Calculated properties

## amorphous Ge₄₄Se₂₆Te₁₉In₁₁
r2SCAN+rVV10 results
remark: a learned potential made the glass
gravimetric density: 5.373 g/cm^3
E: 36.134 GPa
CN_avg: 3.299
average bond length d_avg: 2.627 angstrom
energy of formation: -0.103 eV/atom

## ZnAu₅ (Cmmm)
DFT (r2SCAN) results
volumetric mass density: 17.11 g/cm^3
E_hull (compound itself excluded from the hull): 10 meV/atom
cohesion energy: 3.19 eV/atom
N(EF): 0.30 per eV per atom

## MgAsP (I2₁2₁2₁), 1/1 superlattice
hybrid DFT (HSE06) results
volumetric mass density: 3.182 g/cm^3
average nearest-neighbor distance: 2.412 angstrom
cell parameter a: 4.485 angstrom
b-axis length: 7.532 angstrom
unit-cell edge length c: 8.045 angstrom
average distance from As to its 4 nearest neighbors: 2.504 angstrom

## Al₅Mg₃BiTe₉ (Pm)
r2SCAN+rVV10 results
volumetric mass density: 4.61 g/cm^3
E_hull (compound itself excluded from the hull): 43 meV/atom
cohesion energy: 3.34 eV/atom